At the r2SCAN+rVV10 level, C$_{12}$H$_8$N$_4$NiO$_2$ (space group P2$_1$/c) shows an energy above the ground-state hull of 233 meV per atom, an E$_{coh}$ per atom of 5.33 eV atom⁻¹ and a volumetric mass density of 1.81 g cm⁻³.
At the DFT-r2SCAN level, KAg$_2$ZrF$_8$ (space group P-1) shows an energy above the ground-state hull of 83 meV per atom, an E$_{coh}$ per atom of 4.30 eV atom⁻¹ and a volumetric mass density of 4.32 g cm⁻³.